* AuZn2 [C2/m]: WC volume of the unit cell (Z = 4) 180.0 Å³
* Pb$_{2}$FeBiO$_{6}$ [Fm-3m, no. 225]: GGA-PBEsol (remark: doubtful) volume of the unit cell 538.7 Å³, number of atoms in the cell 40
* scheelite zirconium germanate: LDA volume of the unit cell (24 atoms) 245.6 Å³, volume per atom 10.23 Å³
* indium phosphide: GGA-PBEsol volume of the unit cell (8 atoms) 203.4 Å³
* Rh2ZnB [#63]: PET-OMat-S (machine-learned potential) volume of the unit cell 194.7 Å³, number of formula units Z 4
* CaLaNi2O5 [P4/mmm]: PBE+U volume of the unit cell 115.6 Å³, number of formula units Z 1
* marcasite-type FeP2 [Pnnm]: r²SCAN volume of the unit cell 75.48 Å³, number of atoms in the cell 6
* NaCu$_{2}$VSe$_{4}$ [Cc, no. 9]: r2SCAN+rVV10 volume of the unit cell (32 atoms) 754.9 Å³
* wurtzite GaAs [P63mc]: LDA volume of the unit cell 88.76 Å³, number of formula units Z 2
* CaPt3O7 [R-3]: r²SCAN volume of the unit cell (hexagonal axes, 66 atoms) 939.8 Å³
* Ba(OH)Br [Pnma]: r²SCAN volume of the unit cell (16 atoms) 351.0 Å³, volume per atom 21.94 Å³
* Fe$_{5}$Sn [P-3m1, no. 164]: PET-OMat-S (machine-learned potential) volume of the unit cell (6 atoms) 78.15 Å³
* Al2NP [R3m]: rVV10 volume of the unit cell (hexagonal axes, Z = 3) 186.4 Å³, volume per atom 15.53 Å³
* BaPdCuGa [R3m]: r²SCAN volume of the unit cell (hexagonal axes) 280.2 Å³, number of formula units Z 3
* In3GaAs2P2 [Pmm2]: r²SCAN volume of the unit cell 204.7 Å³, number of formula units Z 1
* potassium hexaboride [Pm-3m, no. 221]: SCAN volume of the unit cell (Z = 1) 73.99 Å³